DFT results

MgMo2O4 (Fd-3m) by spin-polarised G0W0 from HSE06 (with PBEsol+U's spin-orbit coupling added) → splitting of the conduction edge between the spins by G0W0 from HSE06 with spin-orbit coupling 0.00 eV, band gap by G0W0 from HSE06 with spin-orbit coupling 3.12 eV, margin from the conduction edge up to the lowest empty d level by G0W0 from HSE06 with spin-orbit coupling 0.00 eV